{"compound": "SrSbS2F", "space_group": "P4/nmm", "method": "r²SCAN+rVV10", "quadrupole coupling size (Sb) [MHz]": 342, "highest NQR line (Sb) [MHz]": 103, "field gradient Vzz (F) [×10²¹ V/m²]": 1.23, "field gradient's asymmetry (F)": 0.00}
{"compound": "cesium potassium tin chloride CsK2Sn2Cl7", "space_group": "Imm2", "method": "r²SCAN+rVV10", "quadrupole coupling size (K) [MHz]": 2.93, "highest NQR line (K) [MHz]": 1.59, "field gradient Vzz (Sn) [×10²¹ V/m²]": -12.5, "field gradient's asymmetry (Sn)": 0.46}
{"compound": "BaSrCa2In4", "space_group": "R-3m", "method": "DFT-r2SCAN", "quadrupole coupling size (Sr) [MHz]": 1.34, "highest NQR line (Sr) [MHz]": 0.223, "field gradient Vzz (Ca) [×10²¹ V/m²]": 0.06, "field gradient's asymmetry (Ca)": 0.00, "quadrupole coupling size (Ca) [MHz]": 0.057, "highest NQR line (Ca) [MHz]": 0.012}
{"compound": "Sc5CoPd2 intermetallic", "space_group": "Pbam", "method": "DFT-r2SCAN", "quadrupole coupling size (Pd) [MHz]": 75.2, "highest NQR line (Pd) [MHz]": 20.9}
{"compound": "CaZn2(BO3)2", "space_group": "P-3", "method": "r²SCAN+rVV10", "quadrupole coupling size (Zn) [MHz]": 51.5, "highest NQR line (Zn) [MHz]": 15.5, "field gradient Vzz (B) [×10²¹ V/m²]": 2.56, "field gradient's asymmetry (B)": 0.00, "quadrupole coupling size (B) [MHz]": 2.51, "highest NQR line (B) [MHz]": 1.26}
{"compound": "RbBe2F5", "space_group": "C2", "method": "DFT-r2SCAN", "quadrupole coupling size (Be) [MHz]": 0.461, "highest NQR line (Be) [MHz]": 0.231}
{"compound": "La2CuZn3Ga4 intermetallic", "space_group": "P-4m2", "method": "DFT-r2SCAN", "quadrupole coupling size (Cu) [MHz]": 8.37, "highest NQR line (Cu) [MHz]": 4.18}
{"compound": "Ti4AuSbN2", "space_group": "P-6m2", "method": "DFT-r2SCAN", "quadrupole coupling size (N) [MHz]": 0.169, "highest NQR line (N) [MHz]": 0.126}
{"compound": "Rb2K2HgAs2", "space_group": "R-3m", "method": "r²SCAN+rVV10", "quadrupole coupling size (K) [MHz]": 4.25, "highest NQR line (K) [MHz]": 2.13, "field gradient Vzz (As) [×10²¹ V/m²]": 14.6, "field gradient's asymmetry (As)": 0.00, "quadrupole coupling size (As) [MHz]": 110, "highest NQR line (As) [MHz]": 54.9}
{"compound": "CaCrNpO6", "space_group": "P-31c", "method": "r²SCAN+U", "quadrupole coupling size (Cr) [MHz]": 0.112, "highest NQR line (Cr) [MHz]": 0.056, "field gradient Vzz (O) [×10²¹ V/m²]": -3.65, "field gradient's asymmetry (O)": 0.86, "quadrupole coupling size (O) [MHz]": 2.26, "highest NQR line (O) [MHz]": 0.611}
{"compound": "La2ScAg3Sn4 intermetallic", "space_group": "P-4m2", "method": "DFT-r2SCAN", "quadrupole coupling size (Sc) [MHz]": 6.56, "highest NQR line (Sc) [MHz]": 1.41}
{"compound": "cesium manganese titanium bromide CsMnTiBr6", "space_group": "C2", "method": "r²SCAN+U+rVV10", "quadrupole coupling size (Mn) [MHz]": 2.53, "highest NQR line (Mn) [MHz]": 0.677, "field gradient Vzz (Ti) [×10²¹ V/m²]": 8.74, "field gradient's asymmetry (Ti)": 0.25, "quadrupole coupling size (Ti) [MHz]": 52.2, "highest NQR line (Ti) [MHz]": 11.1}
{"compound": "Au6InSb", "space_group": "P4/mmm", "method": "DFT-r2SCAN", "quadrupole coupling size (Sb) [MHz]": 59.6, "highest NQR line (Sb) [MHz]": 17.9}
{"compound": "barium titanium arsenide Ba4TiAs4", "space_group": "P4_2/nmc", "method": "r²SCAN+rVV10", "quadrupole coupling size (Ti) [MHz]": 6.32, "highest NQR line (Ti) [MHz]": 1.35, "field gradient Vzz (As) [×10²¹ V/m²]": -3.97, "field gradient's asymmetry (As)": 0.98, "quadrupole coupling size (As) [MHz]": 29.8, "highest NQR line (As) [MHz]": 17.1}
{"compound": "K2CrO3(SO4)", "space_group": "P2_1/c", "method": "DFT-r2SCAN", "quadrupole coupling size (S) [MHz]": 10.9, "highest NQR line (S) [MHz]": 5.44}
{"compound": "MgZr3Al intermetallic", "space_group": "Cmcm", "method": "DFT-r2SCAN", "quadrupole coupling size (Al) [MHz]": 4.52, "highest NQR line (Al) [MHz]": 1.24}
{"compound": "rhenium aluminum silicide ReAlSi", "space_group": "P4/nmm", "method": "DFT-r2SCAN", "quadrupole coupling size (Al) [MHz]": 4.17, "highest NQR line (Al) [MHz]": 1.25, "field gradient Vzz (Si) [×10²¹ V/m²]": -1.98, "field gradient's asymmetry (Si)": 0.00}
{"compound": "Ti2AuAl intermetallic", "space_group": "P4/mmm", "method": "DFT-r2SCAN", "quadrupole coupling size (Al) [MHz]": 8.80, "highest NQR line (Al) [MHz]": 2.64}
{"compound": "zirconium titanium silver oxide Zr2TiAgO", "space_group": "P4/mmm", "method": "DFT-r2SCAN", "quadrupole coupling size (Ti) [MHz]": 20.5, "highest NQR line (Ti) [MHz]": 4.39, "field gradient Vzz (Ag) [×10²¹ V/m²]": -2.17, "field gradient's asymmetry (Ag)": 0.00, "field gradient Vzz (O) [×10²¹ V/m²]": -1.80, "field gradient's asymmetry (O)": 0.00}
{"compound": "La3Mg2Al intermetallic", "space_group": "P-3m1", "method": "DFT-r2SCAN", "quadrupole coupling size (Al) [MHz]": 0.396, "highest NQR line (Al) [MHz]": 0.119}
{"compound": "Ti2Pd2Zn3 intermetallic", "space_group": "C2/m", "method": "DFT-r2SCAN", "quadrupole coupling size (Pd) [MHz]": 95.9, "highest NQR line (Pd) [MHz]": 27.0}
{"compound": "ScPd6Zn", "space_group": "P4/mmm", "method": "DFT-r2SCAN", "quadrupole coupling size (Zn) [MHz]": 1.57, "highest NQR line (Zn) [MHz]": 0.472}
{"compound": "RbSi3BO8", "space_group": "C2", "method": "DFT-r2SCAN", "quadrupole coupling size (B) [MHz]": 0.108, "highest NQR line (B) [MHz]": 0.060}
{"compound": "strontium bismuth copper sulfide SrBi3CuS6", "space_group": "Pmc2_1", "method": "DFT-r2SCAN", "quadrupole coupling size (Cu) [MHz]": 23.3, "highest NQR line (Cu) [MHz]": 11.6}
{"compound": "Ba3MnSb2O9", "space_group": "P-3m1", "method": "r²SCAN+U", "quadrupole coupling size (Sb) [MHz]": 74.2, "highest NQR line (Sb) [MHz]": 22.3}
{"compound": "Y3Mg2Ir2PdZn", "space_group": "Amm2", "method": "DFT-r2SCAN", "quadrupole coupling size (Pd) [MHz]": 84.7, "highest NQR line (Pd) [MHz]": 23.4, "field gradient Vzz (Zn) [×10²¹ V/m²]": -1.75, "field gradient's asymmetry (Zn)": 0.13, "quadrupole coupling size (Zn) [MHz]": 5.17, "highest NQR line (Zn) [MHz]": 1.54}
{"compound": "lanthanum niobium oxide La2NbO5", "space_group": "I4/m", "method": "DFT-r2SCAN", "quadrupole coupling size (Nb) [MHz]": 267, "highest NQR line (Nb) [MHz]": 44.4}
{"compound": "Ba4Pd4In intermetallic", "space_group": "P4_2/n", "method": "DFT-r2SCAN", "quadrupole coupling size (Pd) [MHz]": 153, "highest NQR line (Pd) [MHz]": 44.2, "field gradient Vzz (In) [×10²¹ V/m²]": 6.83, "field gradient's asymmetry (In)": 0.00, "quadrupole coupling size (In) [MHz]": 127, "highest NQR line (In) [MHz]": 21.2}
{"compound": "Ca8MgGa2 intermetallic", "space_group": "Immm", "method": "DFT-r2SCAN", "quadrupole coupling size (Ga) [MHz]": 21.8, "highest NQR line (Ga) [MHz]": 11.0}
{"compound": "Sc3CuIn2 intermetallic", "space_group": "P4/mmm", "method": "DFT-r2SCAN", "quadrupole coupling size (In) [MHz]": 174, "highest NQR line (In) [MHz]": 29.0}
{"compound": "Th2ScAl3", "space_group": "P63/mmc", "method": "DFT-r2SCAN", "quadrupole coupling size (Sc) [MHz]": 2.44, "highest NQR line (Sc) [MHz]": 0.523, "field gradient Vzz (Al) [×10²¹ V/m²]": -2.11, "field gradient's asymmetry (Al)": 0.20, "quadrupole coupling size (Al) [MHz]": 7.48, "highest NQR line (Al) [MHz]": 2.23}
{"compound": "Ag3VCl2F6", "space_group": "C2/m", "method": "DFT-r2SCAN", "quadrupole coupling size (Cl) [MHz]": 17.1, "highest NQR line (Cl) [MHz]": 9.33}